* tantalum diantimonide (20-1) [C2/m]/copper (110) [Fm-3m], lattice match 3: r2SCAN+rVV10 W_sep 2.26 J m⁻², shortest nearest-neighbor distance across the interface 2.47 Å, work function of TaSb2 minus that of Cu 0.322 eV
* Fm-3m PbSe(110) on R3m GeTe(11-20): r2SCAN+rVV10 W_sep 0.94 J m⁻², shortest nearest-neighbor distance across the interface 2.63 Å
* SrMg2As2 (0001) [P-3m1]/germanium (111) [Fd-3m]: r2SCAN+rVV10 W_sep 1.12 J m⁻², shortest nearest-neighbor distance across the interface 2.55 Å, interfacial dipole -1.17 eV
* lead iodide (0001) [P63mc] [4H polytype]/molybdenum disulfide (0001) [P63/mmc]: r2SCAN+rVV10 W_sep 0.207 J m⁻², shortest nearest-neighbor distance across the interface 3.68 Å, interfacial dipole -0.0712 eV
* erbium (0001) [P63/mmc]/NbRh3 (111) [Pm-3m]: r2SCAN+rVV10 W_sep 4.23 J m⁻², shortest nearest-neighbor distance across the interface 2.59 Å, work function of Er minus that of NbRh3 -1.67 eV
* Nb3Te4 (10-10) [P63/m]/cadmium telluride (110) [F-43m]: r2SCAN+rVV10 (remark: this method failed a lab check: work of separation) W_sep 0.660 J m⁻²
* Sc5Si3 (10-11) [P63/mcm]/tungsten diphosphide (111) [Cmc21]: r2SCAN+rVV10 W_sep 2.74 J m⁻², shortest nearest-neighbor distance across the interface 2.36 Å, work function of Sc5Si3 minus that of WP2 -1.36 eV
* LiPb (11-20) [R-3m]/Ca3VN3 (100) [Cmcm]: r2SCAN+rVV10 (remark: this method failed a lab check: work of separation) W_sep 0.77 J m⁻²
* yttrium disilicide (11-20) [P6/mmm]/lanthanum zirconate (110) [Fd-3m]: r2SCAN+rVV10 (remark: this method failed a lab check: work of separation) W_sep 0.88 J m⁻²
* TiIr3 (110) [Pm-3m]/copper aluminum disulfide (110) [I-42d]: r2SCAN+rVV10 (remark: this method failed a lab check: work of separation) W_sep 2.54 J m⁻²
* AlInP2 (112) [P-4m2] [zincblende (110)]/molybdenum disulfide (0001) [R3m]: r2SCAN+rVV10 W_sep 0.27 J m⁻², shortest nearest-neighbor distance across the interface 3.26 Å, interfacial dipole -0.05 eV
* Cu2MgSiS4 (010) [Pmn21]/dicalcium silicide (001) [Pnma]: r2SCAN+rVV10 W_sep 1.05 J m⁻², shortest nearest-neighbor distance across the interface 2.18 Å, interfacial dipole 1.59 eV